{"formula": "Ba2Al", "sg": "I4/mmm", "xc": "PBEsol", "cell volume [Å³]": 247.5, "number of atoms in the cell": 6, "volume per atom [Å³]": 41.25}
{"formula": "Rb2HgSe", "sg": "Fm-3m", "xc": "vdW-DF", "unit cell volume (16 atoms) [Å³]": 583.9}
{"formula": "Al2CS", "sg": "R-3m", "xc": "PET-OMAD-S (machine-learned potential)", "cell volume (hexagonal axes, Z = 3) [Å³]": 144.1, "volume per atom [Å³]": 12.01}
{"formula": "SnZr2SiO8", "sg": "Cmm2", "xc": "rigid-ion Morse (force field)", "conventional cell volume [Å³]": 273.9, "number of formula units Z": 2}
{"formula": "Pb2CdZnSe4", "sg": "Pm", "xc": "r2SCAN", "volume of the conventional unit cell [Å³]": 253.0, "number of formula units Z": 1}
{"formula": "PbB4O7", "sg": "Pmn2_1", "xc": "r²SCAN0", "volume of the conventional unit cell (24 atoms) [Å³]": 202.3}
{"formula": "Cd3ZnSe4", "sg": "R3m", "xc": "PET-OMat-S (machine-learned potential)", "unit-cell volume (hexagonal axes, 24 atoms) [Å³]": 679.2}
{"formula": "Ga2C", "sg": "C2", "xc": "r²SCAN+rVV10", "cell volume V (Z = 48) [Å³]": 2231}
{"formula": "Cd6Se3TeS2", "sg": "P2", "xc": "PET-OMat-S (machine-learned potential)", "cell volume V (Z = 1) [Å³]": 315.0, "volume per atom [Å³]": 26.25}
{"formula": "Ba3Pd3Ga8", "sg": "Immm", "xc": "r2SCAN", "conventional cell volume (Z = 2) [Å³]": 632.0}
{"formula": "zinc-blende SiGe", "xc": "PBEsol", "cell volume V [Å³]": 169.9, "number of formula units Z": 4}
{"formula": "Zr4NiPd3Bi4", "sg": "Fmm2", "xc": "rev-vdW-DF2", "cell volume [Å³]": 1135, "number of formula units Z": 4, "volume per atom [Å³]": 23.65}
{"formula": "Sn3Ge5", "sg": "P-4m2", "xc": "r2SCAN", "unit cell volume [Å³]": 218.2, "number of formula units Z": 1}
{"formula": "Au4N3Cl3", "sg": "C2", "xc": "PET-MAD-S 1.6 (machine-learned potential)", "unit cell volume [Å³]": 360.2, "number of formula units Z": 2, "volume per atom [Å³]": 18.01}
{"formula": "Y2ZrIr3", "sg": "P-3m1", "xc": "r2SCAN", "conventional cell volume (6 atoms) [Å³]": 115.6}
{"formula": "Ge3Sn3C2", "sg": "Cm", "xc": "r2SCAN", "unit cell volume [Å³]": 325.9, "number of formula units Z": 2}
{"formula": "Sc3SiTeSe", "sg": "Imm2", "xc": "PET-MAD-S 1.6 (machine-learned potential)", "cell volume (Z = 2) [Å³]": 268.7}
{"formula": "ZnSc2CrO6", "sg": "C2/c", "xc": "r²SCAN+U", "volume of the conventional unit cell [Å³]": 922.4, "number of formula units Z": 8}
{"formula": "Al2CmN3", "sg": "Cmc2_1", "xc": "r2SCAN", "conventional cell volume (24 atoms) [Å³]": 306.0, "volume per atom [Å³]": 12.75}
{"formula": "NaCuCl2", "sg": "R-3m", "xc": "PET-OMAD-S (machine-learned potential)", "cell volume V (hexagonal axes, Z = 3) [Å³]": 220.1}
{"formula": "PtGa4", "sg": "Fmmm", "xc": "r2SCAN", "volume of the conventional unit cell (20 atoms) [Å³]": 365.4}
{"formula": "ScInS2", "sg": "R-3m", "xc": "r²SCAN+rVV10", "unit cell volume (hexagonal axes) [Å³]": 267.2, "number of formula units Z": 3}
{"formula": "TlIn3O3(OH)5F", "sg": "Pmn21", "xc": "HSE06+D3", "cell volume V (Z = 2) [Å³]": 359.3}
{"formula": "In2Ga2AsSb3", "sg": "R-3m", "xc": "r²SCAN+D3(BJ)-ATM", "volume of the conventional unit cell (hexagonal axes) [Å³]": 582.0, "number of atoms in the cell": 24}